Simulation summary

Formula; Space group; Functional; Remark; Result
K2ScPb6; P-3m1; r2SCAN; -; net magnetic moment per formula unit 0.00 μB
Nd3Ta2N6; I4/mmm; PBE; 4f moments left out; magnetic moment 0.00 μB per formula unit
Al(SeO3)2·2H2O; P21/c, monoclinic; r2SCAN+rVV10; -; net moment 1.00 μB/formula unit
Mg7Ag2; C2/m; r2SCAN; -; magnetic moment 0.00 μB per formula unit
Sr5P2O2; P4/mmm, tetragonal; r2SCAN; -; total spin moment per formula unit 0.00 μB
Fe2LuGe2; P4/nmm, tetragonal; r2SCAN; -; magnetic moment 0.00 μB per formula unit
ZnB4N4; P-6m2, hexagonal; r2SCAN+rVV10; -; total spin moment 0.00 μB/formula unit
Na3Fe2O5; P-1; r2SCAN+U; -; magnetic moment 0.00 μB/formula unit
Sn2SbVO6; Pmm2, orthorhombic; revPBE; another spin order may be lower; magnetic moment 0.81 μB per formula unit
TiLaSbO6; P312, trigonal; r2SCAN+U; -; total magnetic moment 0.00 μB per formula unit
BeP2O6; Cc; r2SCAN+rVV10; -; magnetic moment 0.00 μB/formula unit
Cd4SeS3; R3m, rhombohedral; r2SCAN+rVV10; -; total spin moment 0.00 μB/formula unit
MnCoPd3Cu3; Pmm2; PBEsol; another spin order may be lower; total magnetic moment 6.84 μB per formula unit
Y2Ge; P-62m, hexagonal; r2SCAN; -; total spin moment 2.0 μB/formula unit
HgCuSCl; P2/m, monoclinic; r2SCAN+rVV10; -; net magnetic moment per formula unit 0.00 μB
Ni2CdO4; I41/amd, tetragonal; MS2; -; net magnetic moment 2.00 μB/formula unit
In3Ti5; P63/mcm, hexagonal; r2SCAN; -; total spin moment per formula unit 0.21 μB
AlOsFeV; F-43m, cubic; r2SCANh; -; total spin moment 0.00 μB/formula unit
AgCuHgI4; I-4; r2SCAN+rVV10; -; magnetic moment 0.00 μB/formula unit
ScYF6; Fm-3m, cubic; r2SCAN; -; magnetic moment 0.00 μB per formula unit
Nb2ZrEu2O10; C2/c, monoclinic; r2SCAN; the magnetic order is undecided; net moment 0.00 μB/formula unit
MoF5; C2/m, monoclinic; r2SCAN+U+rVV10; -; total spin moment 0.00 μB/formula unit
Ni2Sr2Si; R-3m, rhombohedral; r2SCAN+rVV10; -; total spin moment 0.00 μB/formula unit
WMoS8; Amm2; vdW-DF-cx; -; total magnetic moment 0.00 μB/formula unit
Mg4CuO5; C2/m, monoclinic; r2SCAN+rVV10; -; magnetic moment 0.00 μB/formula unit
PrLi3Sb2; P-3m1, trigonal; r2SCAN; other calculations of this phase find no net moment; net magnetic moment 2.11 μB per formula unit
TiCuBr4; P21, monoclinic; r2SCAN+U+rVV10; the magnetic order is undecided; total spin moment 1.00 μB/formula unit
In4Sb2O9; Pbam, orthorhombic; r2SCAN; -; total spin moment 0.00 μB per formula unit
HgCd3; P63/mmc; r2SCAN; -; total magnetic moment 0.00 μB/formula unit
Mn3MgRb4F12; Im-3m, cubic; PBE+U; another spin order may be lower; magnetic moment 5.0 μB per formula unit
tetragonal Fe2B; -; LDA; -; net moment per formula unit 3.22 μB
Cu2Al2Te3S; C2; r2SCAN; -; net magnetic moment per formula unit 0.00 μB